Calculations on TaFeCoGa in F-43m with r2SCAN yield a calculated SOC-corrected band gap of 0.00 eV.
Calculations on RbTlTe2Se4 in I-42m with HSE06 yield a calculated SOC-corrected band gap of 0.00 eV.
With r2SCAN, we obtain for Th3AgC in Cmcm a calculated SOC-corrected band gap of 0.00 eV.
With HSE06, we obtain for a substitutionally disordered alloy of BeTe1−xSex (x = 0.369) in F-43m a calculated SOC-corrected band gap of 2.54 eV and a calculated bowing parameter b of the energy gap of 0.89 eV.